Q: What does HSE06+SOC give for IrSbSe (space group Pca21)?
A: The intrinsic S at T = 900 K (DOS scattering model) is -668 uV/K.

Task: estimate the r2SCAN+SOC result for BiZnO3 (space group R3) (remark: The undoped crystal's own electrons and holes change the coefficient by 10 μV/K or more up to 10¹⁸ per cm³ at 600 K and up to 10¹⁹ at 900 K, and the second set's often at heavier doping and lower temperature too. Those values, of which some even have their sign reversed, hang on the gap, and on giving electrons and holes the same relaxation time. r2SCAN usually makes a gap too narrow. HSE06 gives these bands a gap of 1.46 eV).
Answer: intrinsic S at T = 600 K (DOS scattering model) -651 uV/K and intrinsic S at T = 900 K (DOS scattering model) -446 uV/K

Q: What does r2SCAN+SOC give for InGeTe3 (space group R-3) (remark: The undoped crystal's own electrons and holes change the coefficient by 10 μV/K or more up to 10¹⁹ per cm³ at 900 K, and the second set's often at heavier doping and lower temperature too. Those values hang on the gap, and on giving electrons and holes the same relaxation time. r2SCAN usually makes a gap too narrow. HSE06 gives these bands a gap of 0.95 eV)?
A: The intrinsic S at T = 600 K (DOS scattering model) is 21 uV/K and the intrinsic S at T = 900 K (DOS scattering model) is -70 uV/K.

Task: estimate the HSE06+SOC result for half-Heusler ScPtSb (space group F-43m).
Answer: intrinsic S at T = 600 K (DOS scattering model) 648 uV/K and intrinsic S at T = 900 K (DOS scattering model) 436 uV/K